{"compound": "GaIrCoMg", "space_group": "F4̄3m, #216", "method": "r2SCAN", "T_ord (mean field) [K]": 624, "Curie–Weiss θ [K]": -490, "magnon band width [meV]": 354}
{"compound": "KMnF4·H2O", "space_group": "C2/c", "method": "r2SCAN+U", "T_ord (mean field) [K]": 43, "Curie–Weiss θ [K]": -40, "magnon band width [meV]": 5.6}
{"compound": "Fe₂LuO₄", "space_group": "Pm, #6", "method": "r2SCAN", "T_ord (mean field) [K]": 840, "Curie–Weiss θ [K]": 29}
{"compound": "PtIrSr", "space_group": "Imma, #74", "method": "r2SCAN", "T_ord (mean field) [K]": 43, "Curie–Weiss θ [K]": 43, "magnon band width [meV]": 273}
{"compound": "Y4CoGa3", "space_group": "Pmm2", "method": "r2SCAN", "T_ord (mean field) [K]": 471, "Curie–Weiss θ [K]": 471, "magnon band width [meV]": 441}
{"compound": "CuMn₃Ti₄", "space_group": "P4/mmm, #123", "method": "r2SCAN", "T_ord (mean field) [K]": 877, "Curie–Weiss θ [K]": 876}
{"compound": "Al₄AuFe₃", "space_group": "P4/mmm, #123", "method": "r2SCAN", "T_ord (mean field) [K]": 1050}
{"compound": "V2Se9", "space_group": "C2/c", "method": "r2SCAN", "T_ord (mean field) [K]": 523, "Curie–Weiss θ [K]": -490, "maximum magnon velocity v_max [km/s]": 64}
{"compound": "Os₂NiSr₃O₉", "space_group": "P3̄m1, #164", "method": "r2SCAN", "T_ord (mean field) [K]": 881}
{"compound": "CrNaK₂Cl₆", "space_group": "Fm3̄m, #225", "method": "r2SCAN+U+rVV10", "T_ord (mean field) [K]": 3.4, "Curie–Weiss θ [K]": -10, "magnon band width [meV]": 1.2, "maximum magnon velocity v_max [km/s]": 0.89}
{"compound": "Rh₃FeTi₄", "space_group": "P4/mmm, #123", "method": "r2SCAN", "T_ord (mean field) [K]": 786, "Curie–Weiss θ [K]": 786, "magnon band width [meV]": 333}